Calculated properties

CdZn(SeCN)4 [P21] / DFT-r2SCAN / volume of the unit cell 695.2 Å³ / number of atoms in the cell 28 / volume per atom 24.83 Å³